InGaAsBi [#160] by LDA -> unit cell volume (hexagonal axes) 353.2 Å³, number of formula units Z 3